GeSnTe2(010) [Pm, monoclinic], terminated by half a layer of SnTe, with GeTe beneath
functional: r²SCAN+rVV10
displacement of surface tin atoms away from the middle of the slab: -0.13 Å
displacement of surface tellurium atoms away from the middle of the slab: -0.23 Å

FeSi-type RuSi(100) [P213, cubic], Ru-terminated, with Si beneath
functional: DFT (r2SCAN)
displacement of surface ruthenium atoms away from the middle of the slab: -0.20 Å

ClO4Sb3(100) [P2/c, monoclinic], terminated by half a layer of Cl, with Sb beneath
functional: DFT (r2SCAN)
displacement of surface chlorine atoms away from the middle of the slab: -0.06 Å

Ga3PdSr(110) [Cmcm, orthorhombic], Pd-terminated, with Sr beneath
functional: DFT (r2SCAN)
displacement of surface palladium atoms away from the middle of the slab: -0.48 Å

InO4W(111) [Cmmm, orthorhombic], O-terminated, with O and InW beneath
functional: r²SCAN+U
displacement of surface oxygen atoms away from the middle of the slab: -0.10 Å

O6PdSr4(11-20) [R-3c, rhombohedral], terminated by 2 Sr, with 2 O beneath
functional: DFT (r2SCAN)
displacement of surface strontium atoms away from the middle of the slab: -0.21 Å

AlCaN3Si(001) [P21, monoclinic], terminated by 2 N, with AlSi beneath
functional: DFT (r2SCAN)
displacement of surface nitrogen atoms away from the middle of the slab: -0.16 Å

Ba2S2SiTe2(10-4) [P21/m, monoclinic], terminated by Ba0.5Te0.5 (out of Ba2S2SiTe2), with half a layer of Ba2S2SiTe2, Ba1.5SiTe1.5S2 (out of Ba2S2SiTe2) and Ba2S2SiTe2 beneath
functional: r²SCAN+rVV10
displacement of surface tellurium atoms away from the middle of the slab: 0.05 Å
displacement of surface barium atoms away from the middle of the slab: -0.32 Å

CaCoN3(001) [C2/m, monoclinic], N-terminated, with N beneath
functional: DFT (r2SCAN)
displacement of surface nitrogen atoms away from the middle of the slab: -0.42 Å

cubic F2Hg(110), terminated by half a layer of F2Hg, with F2Hg beneath
functional: DFT (r2SCAN)
displacement of surface fluorine atoms away from the middle of the slab: 0.26 Å
displacement of surface mercury atoms away from the middle of the slab: 0.17 Å

Ba2InLaTe5(010) [Cmc21, orthorhombic], LaTe-terminated, with Te beneath
functional: r²SCAN+rVV10
displacement of surface tellurium atoms away from the middle of the slab: 0.09 Å
displacement of surface lanthanum atoms away from the middle of the slab: -0.21 Å

C8H12MgN2O8 [P21/c], (001) surface, ending in half a plane of O over H, 2 H, O, C, CHO, CH2N, MgC2O2, CH2N, CHO, C, O, 2 H, H, 2 O and H
functional: r²SCAN+rVV10
displacement of surface oxygen atoms away from the middle of the slab: -0.07 Å

BiGaIn2S6(001) [P21/m, monoclinic], S-terminated, with S and Bi beneath
functional: r²SCAN+rVV10
displacement of surface sulfur atoms away from the middle of the slab: 0.16 Å

CuLa3N3(100) [P4/mmm, tetragonal], terminated by half a layer of La2N, with LaCuN2 beneath
functional: DFT (r2SCAN)
displacement of surface lanthanum atoms away from the middle of the slab: -0.22 Å
displacement of surface nitrogen atoms away from the middle of the slab: -0.41 Å

TaW(100) [Fd-3m, cubic], terminated by half a layer of TaW, with TaW beneath
functional: DFT (r2SCAN)
displacement of surface tantalum atoms away from the middle of the slab: -0.17 Å
displacement of surface tungsten atoms away from the middle of the slab: -0.30 Å

Ba2S4Sn(110) [P21/c, monoclinic], Ba-terminated, with S beneath
functional: r²SCAN+rVV10
displacement of surface barium atoms away from the middle of the slab: -0.34 Å